Simulation summary

VWRu (P4/nmm) was studied in r2SCAN, where its electron occupation of the 3d subshell per vanadium atom equals 3.8, its occupied V 3d band center relative to the Fermi level equals -2.46 eV, its electron occupation of the 5d subshell per tungsten atom equals 5.0, its occupied W 5d band center relative to the Fermi level equals -2.85 eV, its electron occupation of the 4d subshell per ruthenium atom equals 7.3 and its occupied Ru 4d band center relative to the Fermi level equals -3.00 eV. Within r2SCAN+U, Fe<sub>2</sub>Mo<sub>3</sub>NaO<sub>12</sub> (No. 2) is found to have an electron occupation of the 3d subshell per iron atom of 5.8, a normalized first moment of the occupied Fe 3d projected density of states about the VBM of -5.47 eV, an electron occupation of the 4d subshell per molybdenum atom of 3.4, a normalized first moment of the occupied Mo 4d projected density of states about the VBM of -5.78 eV, an electron occupation of the 2p subshell per oxygen atom of 4.8 and a normalized first moment of the occupied O 2p projected density of states about the VBM of -4.25 eV. Ge<sub>3</sub>PSc<sub>8</sub>Te<sub>4</sub> (No. 166) was studied in r2SCAN, where its electron occupation of the 3p subshell per phosphorus atom equals 4.2, its occupied P 3p band center relative to the Fermi level equals -3.25 eV, its electron occupation of the 5s subshell per tellurium atom equals 1.7, its occupied Te 5s band center relative to the Fermi level equals -12.14 eV, its electron occupation of the 5p subshell per tellurium atom equals 4.7 and its occupied Te 5p band center relative to the Fermi level equals -3.75 eV. Ir<sub>2</sub>MnNi (No. 123) was studied in r2SCAN, where its electron occupation of the 3d subshell per manganese atom equals 5.6, its occupied Mn 3d band center relative to the Fermi level equals -3.01 eV, its electron occupation of the 3d subshell per nickel atom equals 8.7, its occupied Ni 3d band center relative to the Fermi level equals -2.14 eV, its electron occupation of the 5d subshell per iridium atom equals 8.0 and its occupied Ir 5d band center relative to the Fermi level equals -3.54 eV. BaGa<sub>2</sub>Mg<sub>6</sub> (No. 123) was studied in r2SCAN, where its electron occupation of the 5p subshell per barium atom equals 6.0, its occupied Ba 5p band center relative to the Fermi level equals -13.55 eV, its electron occupation of the 4s subshell per gallium atom equals 1.5, its occupied Ga 4s band center relative to the Fermi level equals -6.03 eV, its electron occupation of the 4p subshell per gallium atom equals 3.3 and its occupied Ga 4p band center relative to the Fermi level equals -1.79 eV. Ir<sub>3</sub>Sc<sub>4</sub>Zn (No. 166) was studied in r2SCAN, where its electron occupation of the 3d subshell per scandium atom equals 1.9, its occupied Sc 3d band center relative to the Fermi level equals -2.56 eV, its electron occupation of the 5d subshell per iridium atom equals 8.1, its occupied Ir 5d band center relative to the Fermi level equals -2.91 eV, its electron occupation of the 3d subshell per zinc atom equals 9.9 and its occupied Zn 3d band center relative to the Fermi level equals -7.53 eV. Ga<sub>2</sub>Ir<sub>2</sub>Sc (No. 127) was studied in r2SCAN, where its electron occupation of the 3d subshell per scandium atom equals 1.8, its occupied Sc 3d band center relative to the Fermi level equals -2.42 eV, its electron occupation of the 5d subshell per iridium atom equals 8.1, its occupied Ir 5d band center relative to the Fermi level equals -3.14 eV, its electron occupation of the 4s subshell per gallium atom equals 1.0 and its occupied Ga 4s band center relative to the Fermi level equals -8.07 eV. I<sub>4</sub>Rb<sub>2</sub>Yb (No. 139) was studied in r2SCAN+rVV10, where its electron occupation of the 4p subshell per rubidium atom equals 6.0, its normalized first moment of the occupied Rb 4p projected density of states about the VBM equals -13.23 eV, its electron occupation of the 5d subshell per ytterbium atom equals 1.7, its electron occupation of the 4f subshell per ytterbium atom equals 14, its normalized first moment of the occupied Yb 4f projected density of states about the VBM equals -0.07 eV and its electron occupation of the 5p subshell per iodine atom equals 5.5.